* RhTeCl in C2/m, at 600 K: r2SCAN+rVV10 phonon thermal conductivity along the a axis 1.5 W/(m·K), b-direction phonon thermal conductivity kph 7.6 W/(m·K), lattice thermal conductivity along the c axis 4.7 W/(m·K)